Computed values

We ran GFN1-xTB (tight binding) on CSi$_{7}$ (space group No. 115) and found that its conventional cell volume (Z = 1) is 150.6 Å³.
We ran HSE06 on Hf4Zn2Ga5 (space group P2/m) and found that its unit cell volume (Z = 1) is 193.3 Å³ and its volume per atom is 17.58 Å³.
We ran LDA on titanium(IV) oxide-B and found that its unit-cell volume is 276.3 Å³ and its number of atoms in the cell is 24.
We ran SevenNet-l3i5 (machine-learned potential) on CdZrH$_{6}$ (space group No. 166) and found that its cell volume (hexagonal axes) is 195.3 Å³, its number of atoms in the cell is 24 and its volume per atom is 8.137 Å³.